Calculated properties

ordered GeTe₀.₇₅Se₀.₂₅ (R3m, no. 160) by r²SCAN => r2SCAN+rVV10 band gap at 300 K 0.29 eV